{"compound": "cubic SrNi3As3", "space_group": "#223", "method": "DFT-r2SCAN", "highest vibration at Γ, without the longitudinal shift [cm⁻¹]": 322, "lowest optical vibration [cm⁻¹]": -126}
{"compound": "Cu2CoSiO5", "space_group": "C2/m", "method": "r2SCAN+U", "highest vibration at Γ, without the longitudinal shift [cm⁻¹]": 964, "share of the strongest infrared line in the strength of all [%]": 17, "strength of the strongest infrared line [km/mol per formula unit]": 873, "strength per volume of all the infrared lines [km/mol per Å³]": 50.83}